Computed values

r²SCAN run on tetragonal ordered Ga0.5Al0.5Sb [P-4m2] finished: electron effective mass = 0.08 m_0
r²SCAN run on SnSiO4 [I-4], on the lattice of GeSiO4 finished: electron effective mass = 0.53 m_0